PET-OMAD-S (machine-learned potential) run on WC-type tantalum nitride (TaN) finished: standard entropy at 298.15 K = 37.20 J/(mol K) [measured: TaN (phase not stated): standard entropy 42.7 J/(mol K) (298 K)]
PET-OMAD-S (machine-learned potential) run on AlB2-type vanadium diboride (VB2) finished: standard entropy at 298.15 K = 31.83 J/(mol K) [measured: standard entropy 30.12 J/(mol K) (298.15 K)]
PET-OMAD-S (machine-learned potential) run on MgCdSe2 in P3m1 finished: standard entropy at 298.15 K = 156.80 J/(mol K)
PET-OMAD-S (machine-learned potential) run on hcp silver (Ag), initially HCP finished: standard entropy at 298.15 K = 41.67 J/(mol K) [measured: Ag (native silver, Fm-3m): standard entropy 42.55 J/(mol K) (298 K)]